Computed values

Calculations on hexagonal H3LaS3 (P63/m, No. 176) with r2SCAN meta-GGA yield a vibrational free energy (50 K) of 110 meV/atom, a vibrational free energy (100 K) of 108 meV/atom, a vibrational free energy (200 K) of 95 meV/atom, a vibrational free energy (298 K) of 75 meV/atom, a vibrational free energy (600 K) of -22 meV/atom and a vibrational free energy (1000 K) of -201 meV/atom. With r2SCAN+rVV10, we obtain for Ba2MgSnS5 (Cmc21) a vibrational free energy (50 K) of 32 meV/atom, a vibrational free energy (100 K) of 28 meV/atom, a vibrational free energy (200 K) of 8 meV/atom, a vibrational free energy (298 K) of -22 meV/atom, a vibrational free energy (600 K) of -158 meV/atom and a vibrational free energy (1000 K) of -397 meV/atom. With r2SCAN+rVV10, we obtain for monoclinic C6H8CoO4 (C2/c, No. 15) a vibrational free energy (50 K) of 203 meV/atom, a vibrational free energy (100 K) of 202 meV/atom, a vibrational free energy (200 K) of 197 meV/atom, a vibrational free energy (298 K) of 188 meV/atom, a vibrational free energy (600 K) of 141 meV/atom and a vibrational free energy (1000 K) of 41 meV/atom. Calculations on monoclinic AsFeO4 with r2SCAN+U yield a vibrational free energy (50 K) of 75 meV/atom, a vibrational free energy (100 K) of 74 meV/atom, a vibrational free energy (200 K) of 65 meV/atom, a vibrational free energy (298 K) of 50 meV/atom, a vibrational free energy (600 K) of -33 meV/atom and a vibrational free energy (1000 K) of -196 meV/atom. Calculations on rhombohedral CaCl8Mn3 (R-3m, No. 166) with r2SCAN+U+rVV10 yield a vibrational free energy (50 K) of 30 meV/atom, a vibrational free energy (100 K) of 27 meV/atom, a vibrational free energy (200 K) of 7 meV/atom, a vibrational free energy (298 K) of -23 meV/atom, a vibrational free energy (600 K) of -158 meV/atom and a vibrational free energy (1000 K) of -397 meV/atom. With r2SCAN+U, we obtain for Ag3MnF8 (R-3) a vibrational free energy (50 K) of 43 meV/atom, a vibrational free energy (100 K) of 39 meV/atom, a vibrational free energy (200 K) of 21 meV/atom, a vibrational free energy (298 K) of -7 meV/atom, a vibrational free energy (600 K) of -131 meV/atom and a vibrational free energy (1000 K) of -353 meV/atom. With r2SCAN+U, we obtain for orthorhombic CrF6Na (Pnma, No. 62) a vibrational free energy (50 K) of 56 meV/atom, a vibrational free energy (100 K) of 53 meV/atom, a vibrational free energy (200 K) of 38 meV/atom, a vibrational free energy (298 K) of 16 meV/atom, a vibrational free energy (600 K) of -91 meV/atom and a vibrational free energy (1000 K) of -290 meV/atom. With r2SCAN meta-GGA, we obtain for hexagonal Co6MgP4 (P-6m2, No. 187) a vibrational free energy (50 K) of 51 meV/atom, a vibrational free energy (100 K) of 50 meV/atom, a vibrational free energy (200 K) of 40 meV/atom, a vibrational free energy (298 K) of 22 meV/atom, a vibrational free energy (600 K) of -74 meV/atom and a vibrational free energy (1000 K) of -258 meV/atom. With r2SCAN meta-GGA, we obtain for triclinic O14P4Rh2Sr (P-1, No. 2) a vibrational free energy (50 K) of 94 meV/atom, a vibrational free energy (100 K) of 93 meV/atom, a vibrational free energy (200 K) of 86 meV/atom, a vibrational free energy (298 K) of 73 meV/atom, a vibrational free energy (600 K) of 2 meV/atom and a vibrational free energy (1000 K) of -143 meV/atom. With r2SCAN meta-GGA, we obtain for orthorhombic B4UW (Cmmm, No. 65) a vibrational free energy (50 K) of 83 meV/atom, a vibrational free energy (100 K) of 82 meV/atom, a vibrational free energy (200 K) of 75 meV/atom, a vibrational free energy (298 K) of 61 meV/atom, a vibrational free energy (600 K) of -12 meV/atom and a vibrational free energy (1000 K) of -162 meV/atom. Calculations on orthorhombic Ag2FeGeSe4 (Pmn21, No. 31) with r2SCAN meta-GGA yield a vibrational free energy (50 K) of 24 meV/atom, a vibrational free energy (100 K) of 17 meV/atom, a vibrational free energy (200 K) of -9 meV/atom, a vibrational free energy (298 K) of -47 meV/atom, a vibrational free energy (600 K) of -206 meV/atom and a vibrational free energy (1000 K) of -476 meV/atom. Calculations on tetragonal Ag4HfTe4 (I-42m, No. 121) with r2SCAN+rVV10 yield a vibrational free energy (50 K) of 17 meV/atom, a vibrational free energy (100 K) of 8 meV/atom, a vibrational free energy (200 K) of -24 meV/atom, a vibrational free energy (298 K) of -68 meV/atom, a vibrational free energy (600 K) of -247 meV/atom and a vibrational free energy (1000 K) of -545 meV/atom. Calculations on trigonal Mg2Sb2Sr (P-3m1, No. 164) with r2SCAN+rVV10 yield a vibrational free energy (50 K) of 27 meV/atom, a vibrational free energy (100 K) of 22 meV/atom, a vibrational free energy (200 K) of 0.0 meV/atom, a vibrational free energy (298 K) of -33 meV/atom, a vibrational free energy (600 K) of -178 meV/atom and a vibrational free energy (1000 K) of -429 meV/atom. With r2SCAN+rVV10, we obtain for monoclinic BiInS3 (P21/m, No. 11) a vibrational free energy (50 K) of 30 meV/atom, a vibrational free energy (100 K) of 25 meV/atom, a vibrational free energy (200 K) of 4 meV/atom, a vibrational free energy (298 K) of -28 meV/atom, a vibrational free energy (600 K) of -169 meV/atom and a vibrational free energy (1000 K) of -416 meV/atom. With r2SCAN+rVV10, we obtain for monoclinic AsFO (Cc, No. 9) a vibrational free energy (50 K) of 58 meV/atom, a vibrational free energy (100 K) of 54 meV/atom, a vibrational free energy (200 K) of 39 meV/atom, a vibrational free energy (298 K) of 15 meV/atom, a vibrational free energy (600 K) of -95 meV/atom and a vibrational free energy (1000 K) of -297 meV/atom. Calculations on hexagonal AlGa3Se4 (P63mc, No. 186) with r2SCAN+rVV10 yield a vibrational free energy (50 K) of 32 meV/atom, a vibrational free energy (100 K) of 28 meV/atom, a vibrational free energy (200 K) of 8 meV/atom, a vibrational free energy (298 K) of -23 meV/atom, a vibrational free energy (600 K) of -159 meV/atom and a vibrational free energy (1000 K) of -398 meV/atom. With r2SCAN meta-GGA, we obtain for CuBe2GaSe4 (I-42m) a vibrational free energy (50 K) of 43 meV/atom, a vibrational free energy (100 K) of 40 meV/atom, a vibrational free energy (200 K) of 24 meV/atom, a vibrational free energy (298 K) of -1 meV/atom, a vibrational free energy (600 K) of -118 meV/atom and a vibrational free energy (1000 K) of -331 meV/atom. With r2SCAN+U, we obtain for Na3Co(CO3)(PO4) (P21) a vibrational free energy (50 K) of 84 meV/atom, a vibrational free energy (100 K) of 82 meV/atom, a vibrational free energy (200 K) of 72 meV/atom, a vibrational free energy (298 K) of 55 meV/atom, a vibrational free energy (600 K) of -30 meV/atom and a vibrational free energy (1000 K) of -195 meV/atom. Calculations on tetragonal BPSi2 (I-42d, No. 122) with r2SCAN meta-GGA yield a vibrational free energy (50 K) of 80 meV/atom, a vibrational free energy (100 K) of 79 meV/atom, a vibrational free energy (200 K) of 74 meV/atom, a vibrational free energy (298 K) of 63 meV/atom, a vibrational free energy (600 K) of -6 meV/atom and a vibrational free energy (1000 K) of -150 meV/atom. Calculations on orthorhombic N2SiZr4 (Cmcm, No. 63) with r2SCAN meta-GGA yield a vibrational free energy (50 K) of 52 meV/atom, a vibrational free energy (100 K) of 50 meV/atom, a vibrational free energy (200 K) of 39 meV/atom, a vibrational free energy (298 K) of 20 meV/atom, a vibrational free energy (600 K) of -78 meV/atom and a vibrational free energy (1000 K) of -267 meV/atom. With r2SCAN+U, we obtain for tetragonal Co2O8SrV2 (I41cd, No. 110) a vibrational free energy (50 K) of 68 meV/atom, a vibrational free energy (100 K) of 67 meV/atom, a vibrational free energy (200 K) of 57 meV/atom, a vibrational free energy (298 K) of 39 meV/atom, a vibrational free energy (600 K) of -50 meV/atom and a vibrational free energy (1000 K) of -223 meV/atom. With r2SCAN meta-GGA, we obtain for rhombohedral Cr3Mg2S8V (R-3m, No. 166) a vibrational free energy (50 K) of 47 meV/atom, a vibrational free energy (100 K) of 45 meV/atom, a vibrational free energy (200 K) of 34 meV/atom, a vibrational free energy (298 K) of 13 meV/atom, a vibrational free energy (600 K) of -89 meV/atom and a vibrational free energy (1000 K) of -284 meV/atom. With r2SCAN meta-GGA, we obtain for IrSbS (Pca21) a vibrational free energy (50 K) of 39 meV/atom, a vibrational free energy (100 K) of 37 meV/atom, a vibrational free energy (200 K) of 23 meV/atom, a vibrational free energy (298 K) of -2 meV/atom, a vibrational free energy (600 K) of -118 meV/atom and a vibrational free energy (1000 K) of -331 meV/atom. Calculations on tetragonal Fe6GaSi (P4/mmm, No. 123) with r2SCAN meta-GGA yield a vibrational free energy (50 K) of 41 meV/atom, a vibrational free energy (100 K) of 40 meV/atom, a vibrational free energy (200 K) of 28 meV/atom, a vibrational free energy (298 K) of 5 meV/atom, a vibrational free energy (600 K) of -104 meV/atom and a vibrational free energy (1000 K) of -307 meV/atom.